Crystal  Space group  Theory  CIELAB lightness  a* value  CIELAB b*  C*_ab
V4Mo3Al  P4/mmm  r2SCAN meta-GGA  81  3  0.00  3
Y6Mg23Ga  Fm-3m, no. 225  r2SCAN meta-GGA  86  -1  -1  2
CaMg2CuAu4  R-3m, no. 166  r2SCAN meta-GGA  87  2  10  10
Ca2In3Ge2  Cmmm, no. 65  r2SCAN meta-GGA  85  0.00  7  7
LaYCo4P4  P4/mmm  r2SCAN meta-GGA  72  1  4  4
CaRh2Si2  I4/mmm, no. 139  r2SCAN meta-GGA  75  0.00  9  9
Ir2PtB2  I4/mmm  r2SCAN meta-GGA  83  -1  9  9
MgNi2Zn  P4/mmm  r2SCAN meta-GGA  80  0.00  17  17